Computed values

With DFT (LDA), we obtain for tetragonal In2AlP2As (I-4m2) a wavenumber of the lowest-lying optical phonon at the Brillouin zone centre (negative if imaginary) of 55.70 1/cm.

Calculations on delafossite AgScO2 (R-3m) with r2SCAN+rVV10 yield an E_form of -2.53 eV per atom.

Calculations on tetragonal ScAl2N3 (I-4m2) (uniaxially strained by -1.5% along [110]) with DFT-HSE06 yield a calculated lowest direct band-gap energy E_dir of 3.641 eV.

Calculations on alpha-Hf (at 6 gigapascals) with DFT-PBE yield a wavenumber of the lowest-lying optical phonon at the Brillouin zone centre (negative if imaginary) of 85.10 1/cm.

Calculations on the (1 1 0) surface of fcc LaH3 (9.8 Å thick film) with DFT-PBE yield a calculated energy band gap of 0.74 eV. Measurements on bulk LaH3 (Fm-3m) find an optical gap of 1.87 eV.

Calculations on tetragonal LaRePO (P4/nmm) with anisotropic Eliashberg theory in PBEsol yield a Tc (aniso. Eliashberg) of 5.2 K.

Calculations on tetragonal EuAuGa3 (I4mm) with DFT-r2SCAN yield a ρ of 9.09 g/cc, an energy relative to the most stable decomposition products of -23 meV per atom, an energy of cohesion of 3.44 eV per atom and a density of states at the Fermi level of 0.46 per eV per atom.

Calculations on cubic CuAs2 (Pa-3) with DFT-r2SCAN yield a spectrally averaged (700–1350 nm) volume-normalised absorption of a small nanosphere in water of 3.3 μm² per μm³ and a spectrally averaged (400–700 nm) volume-normalised absorption of a small nanosphere in water of 9.6 μm² per μm³.